When GdCo$_2$B$_2$ (I4/mmm) is calculated with PBEsol+U, the magnetic moment is 7.11 μB/formula unit.

When Sc$_2$Co$_2$MnFeGe$_4$ (C222) is calculated with SCAN (remark: not the ground state), the magnetic moment is 8.69 μB/formula unit.